DFT results

Q: What does r²SCAN+rVV10 give for Ba6O5 (P4/mmm)?
A: The unit cell volume (11 atoms) is 255.4 Å³.

Q: What does r²SCAN+D3(BJ) give for TaMoReSe₆ (tantalum molybdenum rhenium selenide) (Cm)?
A: The unit cell volume is 373.3 Å³ and the number of atoms in the cell is 18.

Q: What does DFT-r2SCAN give for HfMo₃O₆ (hafnium molybdenum oxide) (P6₃/mcm)?
A: The unit cell volume is 226.0 Å³ and the number of atoms in the cell is 20.

Task: estimate the DFT-r2SCAN result for Lu₄InN₃ (lutetium indium nitride) (P6₃/mmc).
Answer: unit cell volume 259.4 Å³ and number of atoms in the cell 16

Q: What does DFT-r2SCAN give for Ca₃ZnO₄ (calcium zinc oxide) (Pm-3m)?
A: The unit cell volume is 103.5 Å³ and the number of formula units Z is 1.

Task: estimate the DFT-r2SCAN result for intermetallic Li₃Co₄Ni₃Ga₈ (Cmmm).
Answer: unit cell volume (Z = 2) 439.6 Å³ and volume per atom 12.21 Å³

Task: estimate the r²SCAN+rVV10 result for BrO₂P (Pc).
Answer: unit cell volume 149.4 Å³ and number of formula units Z 2

Task: estimate the DFT-r2SCAN result for Hg₂INaO₂ (P6₂22).
Answer: unit cell volume (Z = 3) 392.4 Å³

Task: estimate the DFT-r2SCAN result for HfPd (Cmcm).
Answer: unit cell volume 147.1 Å³, number of formula units Z 4 and volume per atom 18.39 Å³

Task: estimate the DFT-r2SCAN result for Ba₂BiLi₂Sb (P-6m2).
Answer: unit cell volume (6 atoms) 197.2 Å³

Q: What does DFT-r2SCAN give for Sc11Ga4Al9 (Cmmm)?
A: The unit cell volume is 908.2 Å³ and the number of formula units Z is 2.

Q: What does DFT-PBEsol give for HgInI (mercury indium iodide) (F-43m)?
A: The unit cell volume is 448.7 Å³ and the number of formula units Z is 4.

Task: estimate the DFT-HSE06 result for GaLaOSSe (P2₁/m).
Answer: unit cell volume (Z = 4) 387.4 Å³

Q: What does r²SCAN+rVV10 give for Ba3IrCl2 (C2/m)?
A: The unit cell volume is 791.0 Å³, the number of formula units Z is 4 and the volume per atom is 32.96 Å³.

Q: What does rev-vdW-DF2 give for TaWS4 (P-6m2)?
A: The unit cell volume (6 atoms) is 111.9 Å³ and the volume per atom is 18.65 Å³.

Q: What does DFT-PBEsol give for ScPt2Zn (Fmmm) (remark: doubtful: it relaxed to a cell whose proportions differ from the given one's by over 8%)?
A: The unit cell volume is 245.2 Å³ and the number of formula units Z is 4.